Task: estimate the r2SCAN+rVV10 result for UNBr [No. 129].
Answer: net magnetic moment 0.00 μB per formula unit

Q: What does r2SCAN+rVV10 give for TiK16Si7Se8S16 [No. 8]?
A: The net magnetic moment is 0.00 μB per formula unit.

Task: estimate the r2SCAN result for Ag4NiMgSi2S8 [No. 38] (remark: another spin order may be lower).
Answer: net magnetic moment 1.99 μB per formula unit

Q: What does r2SCAN give for ReGe2 [No. 12]?
A: The net magnetic moment is 0.00 μB per formula unit.

Task: estimate the r2SCAN result for Ga2V2S5 [R3m].
Answer: net magnetic moment 0.00 μB per formula unit

Q: What does r2SCAN give for BeNa2B2O5 [No. 5]?
A: The net magnetic moment is 0.00 μB per formula unit.

Task: estimate the PBE result for InPdEu [No. 62].
Answer: net magnetic moment 0.00 μB per formula unit

Task: estimate the r2SCAN result for VFe2 [Immm] (remark: doubtful; another spin order may be lower).
Answer: net magnetic moment 3.39 μB per formula unit